DFT results

GaInPSb in Pmm2; PET-OMAD-S (machine-learned potential) (remark: without LO-TO splitting); maximum zone-center phonon frequency (no LO-TO splitting): 297 cm^-1